Simulation summary

[r2SCAN+rVV10] tetragonal K2MoBr5 [P4/mmm]: unit cell volume = 274.6 Å³, number of formula units Z = 1, volume per atom = 34.32 Å³
[r2SCAN] hexagonal CaAgTl [P-6m2]: unit cell volume = 75.21 Å³, number of atoms in the cell = 3, volume per atom = 25.07 Å³
[r2SCAN] monoclinic CdZn2O3 [Cc]: unit cell volume = 315.4 Å³, number of formula units Z = 4
[PET-OMat-S (machine-learned potential)] monoclinic PdNiSi2 [P2_1]: unit cell volume (8 atoms) = 104.1 Å³